Calculated properties

Within PET-OMat-S (machine-learned potential), lanthanum yttrium oxide in R-3, #148 is found to have a unit-cell volume (hexagonal axes) of 486.8 Å³, a number of atoms in the cell of 30 and a volume per atom of 16.23 Å³.